Simulation summary

| crystal | space group | functional | refractive index at 589 nm (along b) | refractive index at 589 nm (along a) | refractive index at 589 nm (perpendicular to the ab plane) |
|---|---|---|---|---|---|
| La2BiH3 | C2/m | r2SCAN shifted to the HSE06 gap | 3.24 | 3.72 | 4.81 |